Computed values

[DFT (r2SCAN)] Bi1 In2 Pr1(101) surface [P4/mmm]: work function = 3.5 eV
[PBEsol+DMFT] Se6 Sn1 Ti1 Zr1 [P3m1], under uniaxial strain of +1.5% in the [0001] direction: largest lasting moment of a d shell in the paramagnet = 0.038 μB, largest instantaneous moment of a d shell = 1.438 μB